r2SCAN run on monoclinic La4IrSn2 (space group C2/m) finished: stiffness matrix element C11 = 70.5 GPa, stiffness matrix element C12 = 35.7 GPa, stiffness matrix element C13 = 36.4 GPa, stiffness matrix element C22 = 91.4 GPa, stiffness matrix element C23 = 48.9 GPa, stiffness matrix element C33 = 99.7 GPa
r2SCAN run on Fe3Co4Sb (space group P4/mmm) finished: magnetization M = 2.0 Bohr magnetons per atom
r²SCAN+rVV10 run on trigonal GeSb4Se7 (space group P-3m1) finished: density = 5.85 g/cm3, formation energy with respect to competing phases = 25 meV atom⁻¹, cohesive energy (E_coh) = 3.10 eV per atom
r2SCAN run on tetragonal ordered ZnSe0.2S0.8 (space group I-4m2), (1110) surface plane, terminated by Zn5SeS4 over Zn5SeS4 finished: E_surf = 0.5 J/m^2
r2SCAN run on rhombohedral LaIn3Cu4O8 (space group R-3m) (remark: doubtful: the cell and its end members may not have kept one structure) finished: ΔE_mix vs. R-3m LaCuO2 and R-3m InCuO2 = 51.56 meV atom⁻¹
r2SCAN run on orthorhombic KGdNiO3 (space group Cmcm), 155Gd Mössbauer resonance finished: Gd Mössbauer isomer shift with respect to a source in SmPd3 = 0.50 mm/s, electric quadrupole interaction parameter eQV_zz for gadolinium = 9.27 mm/s, Gd-site Vzz = 21.1 ×10²¹ V/m², Gd quadrupolar asymmetry parameter ηQ = 0.61
r2SCAN run on hexagonal La3IrGa3Ge2 (space group P-62m) finished: lightness in the CIE L*a*b* color space = 78, CIE a* = -2, color parameter b* = 0.00, CIELAB chroma = 2
HSE06 run on orthorhombic ordered PbSe0.5Te0.5 (space group Pmmn), neutral F interstitial defect, relative to the pure elements, supercell of 32 atoms (remark: doubtful: it includes the strain energy of another functional's geometry) finished: E_form = -1.9 eV